DFT results

Within r²SCAN+rVV10, TeSe5 (C2) is found to have a gap slope with pressure of -198 meV/GPa, a computed gap slope with log volume of 3.18 eV, a computed least direct gap slope with log volume of 3.83 eV and a hydrostatic bulk modulus of 16.1 GPa.
Within DFT (r2SCAN), Fe1 La3 Mn1 S7 (No. 173) is found to have an energy above hull of 0.0 meV/atom, a cohesive energy of 5.25 eV/atom and a density of 4.55 g/cm³.
The 121Sb Mössbauer spectrum of Sb4 Sc1 Y2 Zr1 (No. 10) was studied in r²SCAN+rVV10, where its mean isomer shift against InSb equals 1.48 mm/s.
Holes in WMoSe4 (P-6m2) was studied in HSE06 + SOC, where its Seebeck coefficient at 900 K (doping 1e+18 per cm³) equals 618 μV/K, its Seebeck coefficient at 900 K (doping 1e+19 per cm³) equals 427 μV/K, its Seebeck coefficient at 900 K (doping 1e+20 per cm³) equals 235 μV/K and its Seebeck coefficient at 900 K (doping 1e+21 per cm³) equals 84 μV/K.